DFT results

YTiRuAg in P4mm was studied in HSE, where its unit cell volume equals 75.15 Å³ and its number of atoms in the cell equals 4.

Within Hartree-Fock, Ga<sub>2</sub>Se<sub>2</sub>S in #8 is found to have a unit cell volume of 587.4 Å³, a number of atoms in the cell of 20 and a volume per atom of 29.37 Å³.

Within WC, LiScS<sub>2</sub> in #166 is found to have a unit cell volume (hexagonal axes, Z = 3) of 208.1 Å³ and a volume per atom of 17.34 Å³.

Hf<sub>2</sub>ZrSnSe<sub>8</sub> in #156 was studied in optB88-vdW, where its unit cell volume equals 313.0 Å³ and its number of formula units Z equals 1.

Ti<sub>2</sub>WAl<sub>5</sub> in #25 was studied in GGA-PBEsol, where its unit cell volume (8 atoms) equals 123.0 Å³.

Sr<sub>3</sub>Ir(CN)<sub>3</sub> in #176 was studied in r²SCAN, where its unit cell volume (20 atoms) equals 370.2 Å³.

ZnBe<sub>3</sub>Te<sub>4</sub> in #215 was studied in r²SCAN, where its unit cell volume (Z = 1) equals 192.8 Å³.

UO in Fm-3m was studied in GGA-PBEsol, where its unit cell volume (8 atoms) equals 110.3 Å³ and its volume per atom equals 13.79 Å³.

MgFe<sub>4</sub>(PO<sub>4</sub>)<sub>4</sub> in #6 was studied in r²SCAN+U, where its unit cell volume equals 287.5 Å³ and its number of atoms in the cell equals 25.

YHfIr<sub>2</sub> in #123 was studied in MACE-MPA-0 (machine-learned potential), where its unit cell volume equals 76.03 Å³ and its number of formula units Z equals 1.

Within r²SCAN, TlZnF<sub>3</sub> in #221 is found to have a unit cell volume (Z = 1) of 70.00 Å³.

Within B3LYP, CaBi2 in Cmcm is found to have a unit cell volume of 397.3 Å³ and a number of atoms in the cell of 12.

As<sub>2</sub>SeS in #4 was studied in r²SCAN+rVV10, where its unit cell volume equals 209.4 Å³, its number of formula units Z equals 2 and its volume per atom equals 26.18 Å³.

MoPd in #166 was studied in MEAM (force field), where its unit cell volume (hexagonal axes) equals 91.06 Å³, its number of formula units Z equals 3 and its volume per atom equals 15.18 Å³.

Within r²SCAN+rVV10, CuGe<sub>2</sub>Sb<sub>2</sub> in #164 is found to have a unit cell volume of 1838 Å³ and a number of atoms in the cell of 80.

CuGeP2 in Pmm2 was studied in r²SCAN, where its unit cell volume equals 73.82 Å³ and its number of formula units Z equals 1.